Calculated properties

With HSE06, we obtain for Co1 O4 Ta1 (C2/m, No. 12) a calculated least direct gap of 3.41 eV and a calculated band gap with spin-orbit coupling of 3.40 eV.

With HSE06, we obtain for Cs2Pt3S4 (Fmmm) a calculated least direct gap of 2.80 eV.

Calculations on Cr1 Cu2 S4 (I-42m, No. 121) with r²SCAN+rVV10 yield a calculated least direct gap of 0.73 eV.

With HSE06, we obtain for Ce2 Rb2 S5 (Cmce, No. 64) a calculated least direct gap of 1.46 eV, a calculated band gap with spin-orbit coupling of 1.30 eV and a calculated least direct gap with spin-orbit coupling of 1.30 eV.